DFT results

At the HSE06 level, Ag5Li in Pmmm shows a lowest optical-branch frequency at the BZ center (negative for an imaginary mode) of 31.23 cm^-1.
At the r2SCAN+rVV10 with HSE06 band edges level, Se on W's site in WMoSe4 in P-6m2 (in the growth that favours it most) (remark: further charges may be stable) shows a ΔE_f(q = +2) with the Fermi energy at the VBM of 3.38 eV, a ΔE_f(q = +1) with the Fermi energy at the VBM of 3.10 eV, a ΔE_f(q = 0) with the Fermi energy at the VBM of 3.03 eV and a ΔE_f(q = -1) with the Fermi energy at the VBM of 3.91 eV.
At the r2SCAN level, Zr2RuPdSb2 in I-42d shows an average on-site harmonic force constant for zirconium of 174 N/m, an average on-site harmonic force constant for ruthenium of 203 N/m, an average on-site harmonic force constant for palladium of 150 N/m and an average on-site harmonic force constant for antimony of 169 N/m.
According to r2SCAN+rVV10, Mg2GeS4 in Pnma has a mass density of 2.91 g/cm^3, an E_hull (compound itself excluded from the hull) of -39 meV per atom and a crystal binding energy relative to isolated atoms of 4.04 eV/atom.
At the r2SCAN level, Ni21SnB20 in Pm-3m shows an unscreened Drude plasma frequency ħω_p of 2.27 eV, a lowest volume plasmon energy E_p of 11.65 eV, a −ε′/ε″ (633 nm) of 0.34, an opaque-surface solar absorptance α_sol of 45 %, a light transmittance τ_v of a 10 nm layer of 35 % and a ⟨ε_2^inter⟩ (800–2500 nm) of 35.
According to r2SCAN, TaRuRhGa in I-4m2 has a density of states at the Fermi energy of 0.26 per eV per atom.
At the r2SCAN level, yttrium barium copper oxide in Pmmm shows a root-mean-square displacement of Ba along one axis at 0 K of 0.035 angstrom, a root-mean-square displacement of Y along one axis at 0 K of 0.036 angstrom, a root-mean-square displacement of Cu along one axis at 0 K of 0.039 angstrom and a root-mean-square displacement of O along one axis at 0 K of 0.061 angstrom.
According to r2SCAN, Pd2ZrSn in P6_3/mmc has a Pd 4d projected DOS at the Fermi level (states/eV per Pd atom) of 0.36, a Zr 4d projected DOS at the Fermi level (states/eV per Zr atom) of 1.29, a Sn 5s projected DOS at the Fermi level (states/eV per Sn atom) of 0.022 and a Sn 5p projected DOS at the Fermi level (states/eV per Sn atom) of 0.53.
According to r2SCAN, LiVO2(IO3)2 in P2_1/c has a magnitude of e²qQ/h at the V site of 5.96 MHz and a highest ν_NQR(V) of 1.26 MHz.
At the r2SCAN level, molybdenum phosphide in Pnma shows an average Mo Bader charge of 0.83 e and an average P Bader charge of -0.83 e.
According to HSE06, BaYCrO4 in Pnma has a largest sphere-integrated Cr moment magnitude of 2.42 Bohr magnetons.
At the r2SCAN level, Sc3Ni2PdGa3 in P-62m shows a Sc 3d projected DOS at the Fermi level (states/eV per Sc atom) of 0.75, a Ni 3d projected DOS at the Fermi level (states/eV per Ni atom) of 0.35, a Pd 4d projected DOS at the Fermi level (states/eV per Pd atom) of 0.19, a Ga 4s projected DOS at the Fermi level (states/eV per Ga atom) of 0.022 and a Ga 4p projected DOS at the Fermi level (states/eV per Ga atom) of 0.50.
According to r2SCAN+rVV10, scheelite-type CaZnF4 (001) covered by cubic YB12 (100) (remark: this method failed a lab check: work of separation) has a W_sep of 1.09 J/m^2.
At the r2SCANh level, CdInAsS in Pca2_1 shows an E_f of -0.61 eV/atom.
According to r2SCAN, Ba3ZnRu2O9 in P6_3/mmc has an E_f of -2.13 eV/atom.
At the r2SCAN level, Hf6GeAs3P2 in C2/m shows an interband ε_2 at 3 eV of 12 and an interband ε_2 at 5 eV of 11.